Calculations on AgCuIn10S16 (P-4m2) with HSE yield a total spin moment of 0.00 μB per formula unit.
With r²SCAN, we obtain for BaUO4 (P2_1/c) a total magnetic moment of 0.00 μB/formula unit.
Calculations on CrGe2Se3 (Immm) with SCAN (remark: another spin order may be lower) yield a magnetic moment per formula unit of 4.00 μB.
Calculations on Hf4Co2In5 (P2/m) with r²SCAN yield a net magnetic moment per formula unit of 0.00 μB.
With r²SCAN, we obtain for UFeGa (P-62m) (remark: doubtful) a magnetic moment per formula unit of 0.60 μB.
With r2SCAN+rVV10, we obtain for SrGaAlSe4 (P4/nbm) a net magnetic moment of 0.00 μB/formula unit.
With GGA-PBEsol, we obtain for MnCoPd2Ni8 (I4mm) (remark: another spin order may be lower) a magnetic moment of 10.54 μB per formula unit.
Calculations on PbCoCl4 (I-42d) with r2SCAN+U+rVV10 yield a total spin moment of 0.00 μB per formula unit.
With GGA-PBE, we obtain for V2Si2O7 (C2/m) a net moment of 4.00 μB per formula unit.
With r2SCAN+U, we obtain for Na3LiNiSeO6 (C2) a magnetic moment per formula unit of 2.00 μB.
With r²SCAN, we obtain for ScTiN2 (P4/nmm) a net moment per formula unit of 0.00 μB.
With GGA-PBE, we obtain for Fe2B2Si (Cmcm) (remark: another spin order may be lower) a net magnetic moment per formula unit of 2.44 μB.
With r²SCAN, we obtain for YbAl3 (P6_3/mmc) a total magnetic moment of 0.00 μB per formula unit.
Calculations on L12 Fe3Ga with LAK yield a net magnetic moment of 7.50 μB/formula unit.
Calculations on RhGeAs (P2_1/c) with r²SCAN yield a total spin moment of 0.00 μB/formula unit.
With r²SCAN, we obtain for Nb5Se8 (P6_3/mmc) a magnetic moment per formula unit of 1.48 μB.
Calculations on ErScP2O8 (I-4m2) with r2SCAN+rVV10 (remark: another spin order may be lower) yield a total spin moment of 3.0 μB/formula unit.
Calculations on Cu2MoO4(SeO3) (P2_1/c) with r2SCAN+U+rVV10 yield a magnetic moment of 0.00 μB per formula unit.
With GGA-PBEsol, we obtain for TiCoPtAl (F-43m) a magnetic moment per formula unit of 1.58 μB.
Calculations on perovskite CaTcO3 with r²SCAN yield a net magnetic moment per formula unit of 0.00 μB.
With HSE, we obtain for Lu2Ti6O15 (Cmmm) a total spin moment per formula unit of 0.00 μB.
Calculations on BaMg8Zn4 (I4/mmm) with r²SCAN yield a total magnetic moment of 0.00 μB per formula unit.
Calculations on Pr2CuFeO6 (P2_1/c) with r2SCAN+U (remark: 4f moments left out) yield a total magnetic moment of 3.0 μB per formula unit.
With GGA-PBEsol, we obtain for MgAlSi (Pnma) a net moment of 0.00 μB/formula unit.
Calculations on SrAm3V4O16 (P-4m2) with r²SCAN yield a magnetic moment per formula unit of 5.65 μB.
With r2SCAN+rVV10, we obtain for Er2C2Te (C2/c) (remark: 4f moments left out) a net moment of 0.00 μB per formula unit.
With r2SCAN+rVV10, we obtain for Mg5Se3S2 (P-1) a net magnetic moment per formula unit of 0.00 μB.
Calculations on Cs3Ti3Te11 (P2_1/c) with r2SCAN+rVV10 yield a total spin moment of 0.00 μB/formula unit.
Calculations on Nb6AlSn (Pm-3) with GGA-PBE yield a net magnetic moment of 0.00 μB per formula unit.
With r²SCAN, we obtain for HfMnAl (Imma) a net magnetic moment of 0.00 μB/formula unit.
Calculations on cubic BaCl2 with r2SCAN+rVV10 yield a magnetic moment of 0.00 μB per formula unit.
Calculations on YFe2Sb2 (I4/mmm) with GGA-PBE (remark: another spin order may be lower) yield a total magnetic moment of 5.38 μB per formula unit.